Sr2PdSn3 (Cm, no. 8) by r²SCAN → density of states at the Fermi level with spin-orbit coupling 0.27 per eV per atom